Simulation summary

At the SG4 level, SrRhAl4Si2 (space group P4/mmm, #123) shows a volume of the unit cell of 144.5 Å³ and a number of formula units Z of 1.

At the HSE level, Ag4Al3InSe8 (space group C2, #5) shows a volume of the conventional unit cell of 818.5 Å³, a number of formula units Z of 2 and a volume per atom of 25.58 Å³.

According to r²SCAN, Cu3AgIn (space group Cm, #8) has a unit cell volume (10 atoms) of 145.6 Å³ and a volume per atom of 14.56 Å³.

According to HISS, Zr3SiP (space group Cmcm, #63) has a conventional cell volume of 390.1 Å³, a number of formula units Z of 4 and a volume per atom of 19.51 Å³.

According to r²SCAN+SOC, Cu2Sc2S3Te (space group C2, #5) has a cell volume of 316.9 Å³ and a number of formula units Z of 2.

At the r²SCAN+rVV10 level, α-BaZn2As2 (space group Pnma) shows a cell volume (Z = 4) of 455.8 Å³.

According to DFT-LDA, MgZnO2 (space group P3m1, #156) has a unit cell volume of 46.04 Å³, a number of atoms in the cell of 4 and a volume per atom of 11.51 Å³.

At the r²SCAN level, Fe5Co (space group P-1, #2) shows a unit cell volume (6 atoms) of 69.24 Å³ and a volume per atom of 11.54 Å³.

According to HSEsol, TaGe2 (space group P6222) has a volume of the conventional unit cell (9 atoms) of 140.4 Å³ and a volume per atom of 15.60 Å³.

At the r²SCAN level, TaWTi2C4 (space group C2/m, #12) shows a volume of the unit cell (Z = 2) of 166.5 Å³ and a volume per atom of 10.41 Å³.

At the r²SCAN level, Sr2Cu3AgGa4 (space group P-4m2, #115) shows a unit cell volume (10 atoms) of 194.4 Å³ and a volume per atom of 19.44 Å³.

At the vdW-DF-cx level, Tl2Hg3Se4 (space group C2/c, #15) shows a cell volume V of 978.1 Å³ and a number of atoms in the cell of 36.